Computed values

Q: What does r2SCAN give for tetragonal La₃ScMg₄ (P4/mmm)?
A: The bulk modulus is 35.0 GPa.

Task: estimate the HSE06 result for the (100) surface of Zr3Nb2N5 (C2/m) (4.6 Å film) (remark: doubtful: it includes the strain energy of another functional's geometry).
Answer: γ_surf 2.60 J/m2

Task: estimate the r2SCAN+rVV10 result for Tl3In2Br6 (C2/m).
Answer: density of states at the Fermi level with spin-orbit coupling 0.10 per eV per atom

Q: What does LDA give for CdTiN2 (R-3m)?
A: The lowest Γ-point phonon frequency excluding acoustic modes (imaginary reported as negative) is -146.9 1/cm.